Simulation summary

PBEsol+DMFT run on Zr6CrSb2 (P-62m), -0.5% uniaxial strain along [1-100] finished: γ = 17.910 mJ/(mol K²)
PBEsol+DMFT run on Co2CuScC (P4/mmm, No. 123) finished: γ = 11.575 mJ/(mol K²)
PBEsol+DMFT run on Ga9Mn3Y (C2/m, No. 12), +3% uniaxial deformation along [001] finished: γ = 60.48 mJ/(mol K²)
PBEsol+DMFT run on VSi (P213, No. 198) finished: γ = 2.754 mJ/(mol K²)